DFT results

With r²SCAN+U+rVV10, we obtain for CrAg3Cl7 (Cm, no. 8) a formation energy of -0.8 eV/atom.

With r²SCAN+U+rVV10, we obtain for NiFrBr3 (P6_3/mmc, no. 194) a maximum spin moment within an atomic sphere of 1.63 Bohr magnetons and a ΔE (lowest non-altermagnetic order minus lowest altermagnetic order) of -0.8 meV per magnetic atom.

Calculations on Bi3Au2Pd4 (C2/m, no. 12) with DFT (r2SCAN) yield a mean interband ε″ (800–2500 nm) of 51.

Calculations on Bi2Ru2O7 (Fd-3m) with DFT (r2SCAN) yield a shear modulus G of 87 GPa and a Young's modulus of 226 GPa.

Calculations on rutile stannic oxide (P4_2/mnm, no. 136) with DFT (r2SCAN) yield a dimensionless Fröhlich parameter α (electrons) of 1.01, a large-polaron binding energy Ep (electrons) of 73.0 meV, an electron large-polaron effective mass of 0.263 m_e, a dimensionless Fröhlich parameter α (holes) of 2.63, a Fröhlich polaron binding energy for holes of 195.5 meV and a large-polaron mass m_pol (holes) of 2.592 m_e.

Calculations on C4H5N2SCl (Cmcm) with r²SCAN+rVV10 yield a conduction-band effective mass of 5.60 m_e.

With DFT (r2SCAN), we obtain for HfNpLiS4 (Imma, no. 74) a mean Bader effective charge QB of Li of 0.90 e, a mean Bader effective charge QB of Np of 1.91 e, a mean Bader effective charge QB of Hf of 2.25 e and a mean Bader effective charge QB of S of -1.27 e.

Calculations on Pr3ReO7 (Cmcm) with hybrid DFT (HSE06) (remark: 4f moments left out) yield a largest magnitude of the magnetisation integrated over one Re-centred atomic sphere of 0.91 Bohr magnetons.

With hybrid DFT (HSE06), we obtain for SrCd2As2 (P-3m1) a calculated band gap of 0.9 eV.

With DFT (r2SCAN), we obtain for ordered LaPd2As0.5P1.5 (P-4m2, no. 115) a calculated band gap of 0.0 eV.

Calculations on AlGa2Pt4La (R-3m, no. 166) with DFT (r2SCAN) yield a lanthanum electric field gradient (Vzz) of -4.30 ×10²¹ V/m², an EFG asymmetry (La) of 0.00, an absolute value of the nuclear quadrupole coupling constant of lanthanum of 21.4 MHz, a highest nuclear quadrupole resonance frequency of lanthanum of 4.59 MHz, a gallium electric field gradient (Vzz) of 7.62 ×10²¹ V/m² and an EFG asymmetry (Ga) of 0.00.

Calculations on AuPd5Mg4 (P4/mmm, no. 123) with r²SCAN+rVV10 yield a DOS within ~0.2 eV of EF of 0.273 states/eV per atom.